Computed values

Formula & Space group & Method & Result \\
\hline
rhombohedral Pa3Tl4LiSe8 & R-3m, No. 166 & r2SCAN+rVV10 & unit cell volume (hexagonal axes, Z = 3) 1378 Å³ \\
Li3H(OH)2 & I4/mmm & rev-vdW-DF2 & unit cell volume (16 atoms) 127.8 Å³; volume per atom 7.990 Å³ \\